r2SCAN meta-GGA run on Rh4PdPt2 [R-3m] finished: imaginary dielectric function ε_2 (interband only) at 0.5 eV = 212, imaginary dielectric function ε_2 (interband only) at 0.75 eV = 98, imaginary dielectric function ε_2 (interband only) at 1 eV = 62, imaginary dielectric function ε_2 (interband only) at 1.25 eV = 47, imaginary dielectric function ε_2 (interband only) at 1.5 eV = 37, imaginary dielectric function ε_2 (interband only) at 2 eV = 23
r2SCAN+rVV10 with HSE06 band edges run on silicon carbide (110) [F-43m] with an indium(110) overlayer (remark: this method failed a lab check: a barrier's change between two metals on one substrate) finished: n-type Schottky barrier height = 0.61 eV, p-type Schottky barrier height = 1.61 eV; vs expt.: In on SiC (6H): Schottky barrier for electrons = 0.84 eV (300 K, n-type, I-V)
r2SCAN meta-GGA run on Ge3O4 [P4_2/mbc] finished: enthalpy of formation = -1.46 eV/atom
r2SCAN+rVV10 run on C16H12N2S [P-1] finished: ΔE(VB1–VB2) = 0.14 eV
r2SCAN+rVV10 and r2SCAN run on BaLa2S4 [I-42d] finished: Fröhlich polaron constant α of conduction electrons = 1.65, conduction-band polaron binding energy = 57 meV, polaron mass for electrons = 0.87 m_e, effective longitudinal optical phonon frequency = 34 meV
r2SCAN meta-GGA run on Fe3Pt [Fm-3m] finished: enthalpy of formation = -0.18 eV/atom
r2SCAN meta-GGA run on CuSn2SeS3 [R-3m] finished: occupied Se 4p band centre relative to E_F = -3.71 eV, 3p orbital population per S atom (occupied states) = 4.6, occupied S 3p band centre relative to E_F = -4.13 eV
r2SCAN meta-GGA run on Co5Al [C2/m] finished: shortest Co–Co distance = 2.41 Å, shortest Co–Al bond length = 2.47 Å